WTeO6 [P21] by PET-OMat-S (machine-learned potential) -> volume of the conventional unit cell (16 atoms) 217.5 Å³, volume per atom 13.59 Å³
LiBaIn2P3 [P63/mmc, #194] by DFT-r2SCAN -> conventional cell volume 352.9 Å³, number of formula units Z 2
TaNb2VN4 [Pmm2] by DFT-r2SCAN -> unit cell volume 82.58 Å³, number of atoms in the cell 8
Y2RhIrSi2 [Pmc21, #26] by DFT-r2SCAN -> volume of the conventional unit cell (12 atoms) 215.4 Å³, volume per atom 17.95 Å³